ZnAuTi [No. 194] was studied in DFT (r2SCAN), where its cell volume equals 94.98 Å³ and its number of formula units Z equals 2.